First-principles data

- pyroxmangite (MnSiO3) (P-1), (01-1) surface, ending in O (out of MnSiO4) over Mn, O, MnSiO3 (out of MnSiO4), O, MnSi, MnO2, 2 O, MnSi2O2, O, MnO3 and MnSi2, from the bulk band edges: r2SCAN+U surface ionization potential 6.20 eV
- SnN2Se2 (C2/m), (001) surface, ending in N over N, from the bulk band edges: DFT-HSE06 surface ionization potential 6.48 eV
- Zn₃BeTe₄ (100) (P-43m, #215), top layer half a layer of Zn, then 2 Te, from the bulk band edges: DFT-HSE06 surface ionization potential 5.34 eV
- Rb4P2S6·6H2O (P21/c), (010) surface, ending in 2 H (out of SH2) over O (out of RbO), Rb (out of RbO), S (out of SH2), Rb, H, HO, S, O, S, H, H, 2 P, H, H, S, O, S, HO, H, Rb, SH2, RbO, RbO, SH2 and Rb, from the bulk band edges: DFT-r2SCAN surface ionization potential 5.34 eV
- NaAlP₂Se₆, As atom occupying a P lattice site in a sheet, 7.14% As-doped: DFT-HSE06 ionization potential 6.78 eV
- cubic strontium zirconate (100), top layer ZrO₂, then SrO, from the bulk band edges: DFT-HSE06 surface ionization potential 5.51 eV
- potassium hydrogen cyanamide (011) (P2₁2₁2₁, #19), top layer H, then H and N, from the bulk band edges: DFT-HSE06 surface ionization potential 5.68 eV
- LiCaGaN2 (P21/c), (100) surface, ending in LiGa over N, from the bulk band edges: DFT-HSE06 surface ionization potential 4.10 eV
- MgNiO₂ (001) (P4/mmm, #123), top layer MgO, then NiO, from the bulk band edges: r2SCAN+U surface ionization potential 4.87 eV
- Sr₁₄Al₈Ge₃ (10-11) (R-3, #148), top layer Sr₂Al (out of Sr₃Al₂), then Al, from the bulk band edges: DFT-HSE06 surface ionization potential 3.14 eV
- KGeF₃ (010) (P2₁/m, #11), 11.2 Å thin film: DFT-r2SCAN surface ionization potential 6.09 eV
- ordered MgSe₀.₈S₀.₂ (120) (I-4, #82): DFT-r2SCAN surface ionization potential 6.37 eV
- pyrite iron disulfide (100) (Pa-3, #205), top layer S, then Fe, from the bulk band edges: DFT-r2SCAN surface ionization potential 5.36 eV
- antiperovskite Ca₃SnO (110), top layer half a layer of Ca, then CaSnO, from the bulk band edges: DFT-HSE06 (remark: The ionisation energy lies outside the usual range, so it may be wrong) surface ionization potential 1.83 eV
- SiO(SO₃) (Pna2₁, #33), (010)-oriented surface: r2SCAN+rVV10 surface ionization potential 7.14 eV
- TlScMo₂O₈ (10-12) (P-3m1, #164), top layer O, then O, from the bulk band edges: DFT-r2SCAN surface ionization potential 8.05 eV
- La₃Au₃Bi₄ (100) (I-43d, #220), top layer LaAu, then 2 Bi, from the bulk band edges: r2SCAN+rVV10 surface ionization potential 4.21 eV
- AgBi₂F₁₂ (100) (P-1, #2), top layer F, then 2 F, from the bulk band edges: r2SCAN+rVV10 surface ionization potential 9.75 eV
- NaCaAsO₄ (100) (Pnma, #62), top layer Ca, then 2 O, from the bulk band edges: DFT-r2SCAN surface ionization potential 5.30 eV
- Rb₂AgAsS₄ (001) (P-1, #2), top layer Ag, then 2 S, from the bulk band edges: r2SCAN+rVV10 surface ionization potential 4.67 eV
- Zn(NO₃)₂·2H₂O (100) (P2₁/c, #14), top layer O, then H, from the bulk band edges: r2SCAN+rVV10 surface ionization potential 7.95 eV
- ordered Cs₁.₅Rb₁.₅Bi (11-20) (P3m1, #156), 16.1 Å thin film: DFT-r2SCAN surface ionization potential 2.20 eV
- Ba₆Y₂Ti₄O₁₇ (10-10) (P6₃/mmc, #194), top layer 2 O (out of Ba₄Ti₄O₆), then 2 O, Ba₄Ti₄O₄ (out of Ba₄Ti₄O₆) and 8 O, from the bulk band edges: DFT-r2SCAN surface ionization potential 5.83 eV
- pyrite-type zinc disulfide (100), top layer S, then Zn, from the bulk band edges: DFT-r2SCAN surface ionization potential 5.28 eV
- niobium tetrabromide (100) (C2/m, #12), top layer Br, then Br and 2 Br, from the bulk band edges: r2SCAN+rVV10 surface ionization potential 6.27 eV
- strontium selenite (001) (P2₁/m, #11), top layer O, then Se, from the bulk band edges: DFT-r2SCAN surface ionization potential 5.82 eV
- C2H4O6P2Sn2 (P21/c), (010) surface, ending in O over O and Sn, from the bulk band edges: DFT-HSE06 surface ionization potential 5.86 eV
- gadolinium titanate (010) (Cmc2₁, #36), top layer O, then Gd, from the bulk band edges: DFT-HSE06 surface ionization potential 7.61 eV
- Pd₂US₄ (101) (I4₁/a, #88), top layer S, then 3 Pd, from the bulk band edges: DFT-HSE06 surface ionization potential 6.20 eV
- FeBi₂SnO₆ (010) (P2₁/c, #14), 6.0 Å thin film: DFT-HSE06 surface ionization potential 5.43 eV
- double perovskite Ba₂ZnMoO₆ (100), top layer O, then 2 Ba, from the bulk band edges: DFT-HSE06 surface ionization potential 4.82 eV
- pseudobrookite-type magnesium dititanate (001), top layer O, then TiO, from the bulk band edges: DFT-r2SCAN surface ionization potential 7.36 eV